Calculated properties

NbMn2O6 in C2/m was studied in PBEsol+DMFT, where its largest lasting moment of a d shell in the paramagnet equals 3.318 μB and its largest instantaneous moment of a d shell equals 3.491 μB.
A slab model of the (110) surface of TiCo2Si (~8 Å thick, outermost Co replaced by Fe) was studied in PBEsol+DMFT, where its largest lasting moment of a d shell in the paramagnet equals 0.309 μB, its largest instantaneous moment of a d shell equals 1.746 μB and its mass enhancement of the quasiparticles equals 1.421.
Tellurium at the selenium position (Te_Se) (site 2 of 7) in V2Pt2SSe7 in Pm (1 out of 14) was studied in PBEsol+DMFT, where its largest lasting moment of a d shell in the paramagnet equals 1.100 μB and its largest instantaneous moment of a d shell equals 2.020 μB.
Fe2Pd3Au in P4/mmm was studied in PBEsol+DMFT, where its largest lasting moment of a d shell in the paramagnet equals 2.862 μB and its largest instantaneous moment of a d shell equals 2.988 μB.
Zr2Fe2Ga in C2/m was studied in PBEsol+DMFT, where its largest lasting moment of a d shell in the paramagnet equals 0.391 μB, its largest instantaneous moment of a d shell equals 1.819 μB and its mass enhancement of the quasiparticles equals 1.341.
TiN in P-6m2 was studied in PBEsol+DMFT, where its largest lasting moment of a d shell in the paramagnet equals 0.224 μB, its largest instantaneous moment of a d shell equals 1.432 μB and its mass enhancement of the quasiparticles equals 1.303.
A neutral tantalum vacancy (Vac_Ta) (site 4 of 5) in Ta5VCN5 in P3m1 (48-atom host supercell) was studied in PBEsol+DMFT, where its largest lasting moment of a d shell in the paramagnet equals 0.067 μB and its largest instantaneous moment of a d shell equals 1.696 μB.
cubic perovskite SrFeO3 in Pm-3m was studied in PBEsol+DMFT, where its largest lasting moment of a d shell in the paramagnet equals 3.712 μB and its largest instantaneous moment of a d shell equals 3.878 μB.
Co2NiSi3P6 in C2 was studied in PBEsol+DMFT, where its largest lasting moment of a d shell in the paramagnet equals 0.298 μB, its largest instantaneous moment of a d shell equals 1.423 μB and its mass enhancement of the quasiparticles equals 1.374.
MnCo3B2 in Fmm2 was studied in PBEsol+DMFT, where its largest lasting moment of a d shell in the paramagnet equals 2.277 μB and its largest instantaneous moment of a d shell equals 2.815 μB.
Within PBEsol+DMFT, the (101) surface of Pt4NiAg in P4/mmm (8.0 Å film) is found to have a largest lasting moment of a d shell in the paramagnet of 0.713 μB and a largest instantaneous moment of a d shell of 1.078 μB.
Within PBEsol+DMFT, MoZn3 in Pm-3m is found to have a largest lasting moment of a d shell in the paramagnet of 0.052 μB, a largest instantaneous moment of a d shell of 1.653 μB and a mass enhancement of the quasiparticles of 1.097.